Computed values

compound & symmetry & functional & result \\
\hline
La₂Re₃O₉ & P3̄c1 & HSE06 & unit-cell volume 362.9 Å³; number of atoms in the cell 28; volume per atom 12.96 Å³ \\
UCoGe3 & I4mm & r2SCAN & cell volume 177.1 Å³; number of formula units Z 2 \\
KB4O6Br & P3 & r2SCAN & volume of the conventional unit cell (12 atoms) 231.7 Å³; volume per atom 19.31 Å³ \\
VCo₄Pt & P6/mmm & r2SCAN & volume of the unit cell 72.42 Å³; number of formula units Z 1 \\
Pb4SeTe3 & P-1 & PBEsol & conventional cell volume (8 atoms) 255.2 Å³ \\
La3YAl4O12 & Im-3m & PBEsol & cell volume 421.3 Å³; number of formula units Z 2 \\
WGeSi & Fdd2 & r2SCAN & cell volume V (Z = 8) 341.1 Å³ \\
Hg₃Al₃S₃IBr₂ & P31m & PBEsol & volume of the unit cell 331.9 Å³; number of formula units Z 1; volume per atom 27.66 Å³ \\
beta-Si₃N₄ & P6₃/m & revPBE+D3(BJ) & unit cell volume (14 atoms) 144.1 Å³ \\
Sr₂Ca₂Dy₂NiAl₂O₁₁ & C2/m & r2SCAN & conventional cell volume (40 atoms) 480.4 Å³ \\
TiOSe & I4/m & r2SCAN+rVV10 & conventional cell volume (24 atoms) 389.0 Å³ \\
La₂NiP₂ & I4/mmm & HSE12s & unit cell volume (10 atoms) 249.8 Å³ \\